Computed values

Compound; Space group; Functional; Remark; Result
orthorhombic cobalt sulfide Co8S7; Amm2; DFT-r2SCAN; -; "volume of the conventional unit cell (Z = 2) 549.9 Å³; volume per atom 18.33 Å³"
Cu6Cd5PdAl6S18; Cm; r2SCANh; -; cell volume V (Z = 2) 1460 Å³
orthorhombic intermetallic Sc6NiZn5; Immm; DFT-PBEsol; -; "unit cell volume 420.3 Å³; number of formula units Z 2"
monoclinic rubidium silver thorium oxide Rb2Ag2ThO4; C2/m; DFT-r2SCAN; -; "unit cell volume (18 atoms) 351.9 Å³; volume per atom 19.55 Å³"
orthorhombic intermetallic Ti3Ru; Immm; PET-MAD-S 1.6 (machine-learned potential); -; "unit cell volume 127.5 Å³; number of atoms in the cell 8; volume per atom 15.93 Å³"
cubic intermetallic MgTiNi2; Fm-3m; EAM (force field); -; "cell volume 249.8 Å³; number of atoms in the cell 16"
tetragonal lanthanum hafnium oxide La4Hf2O; I4/mmm; DFT-PBEsol; -; cell volume V (14 atoms) 390.1 Å³
monoclinic ZnCoSi2O6; C2/c; r2SCAN+U; -; unit cell volume (Z = 4) 441.2 Å³
orthorhombic cobalt silicide Co2Si; Pnma; DFT-r2SCAN; -; "volume of the conventional unit cell 125.3 Å³; number of atoms in the cell 12; volume per atom 10.44 Å³"
NiIr7; Fm-3m; DFT-HSE06; -; "unit-cell volume (Z = 4) 440.1 Å³; volume per atom 13.75 Å³"
CdFe2S4; I-4; DFT-r2SCAN; -; "cell volume (Z = 2) 316.4 Å³; volume per atom 22.60 Å³"
orthorhombic silver cobalt gallium oxide AgCoGaO3; Pmn21; DFT-PBE; -; "cell volume 144.2 Å³; number of atoms in the cell 12"
tetragonal B2NAs; P-4m2; DFT (LDA); -; unit-cell volume (4 atoms) 37.07 Å³
BaPb2Hf3O9; Cmmm; MACE-MPA-0 (machine-learned potential); -; "unit cell volume 436.3 Å³; number of formula units Z 2"
orthorhombic intermetallic Li4La3Sn4; Immm; DFT-r2SCAN; -; "cell volume V (Z = 2) 554.8 Å³; volume per atom 25.22 Å³"
monoclinic potassium rubidium scandium selenide K2RbSc3Se6; Cm; DFT-PBEsol; -; "volume of the unit cell 621.1 Å³; number of atoms in the cell 24"
orthorhombic CIN; Pmmn; PET-MAD-S 1.6+D3(BJ) (machine-learned potential); doubtful: it relaxed to a cell whose proportions differ from the given one's by over 8%; "unit cell volume 156.8 Å³; number of atoms in the cell 6"
hexagonal Mg4P6N12Te; P63mc; DFT-r2SCAN; -; "unit cell volume 652.7 Å³; number of atoms in the cell 46"
trigonal SnCSi; P3m1; DFT-HSE06; -; cell volume (Z = 2) 105.8 Å³
monoclinic intermetallic Ni4IrCu; C2/m; DFT-r2SCAN; -; "unit cell volume (12 atoms) 136.7 Å³; volume per atom 11.39 Å³"
orthorhombic intermetallic PdCuSn2; Pmma; PET-MAD-S 1.6 (machine-learned potential); -; "unit cell volume 156.2 Å³; number of formula units Z 2"
orthorhombic CsPbBr3; Pnma; DFT-PBEsol; -; conventional cell volume (Z = 4) 734.6 Å³
trigonal GaAl2N2As; P3m1; DFT-PBEsol; -; "cell volume 166.6 Å³; number of atoms in the cell 12"
VIrCo; P63/mmc; mBEEF; -; "unit-cell volume 72.16 Å³; number of formula units Z 2"